optB88-vdW run on NiTa2O6 [P42/mnm] finished: cell volume V = 206.5 Å³, number of formula units Z = 2, volume per atom = 11.47 Å³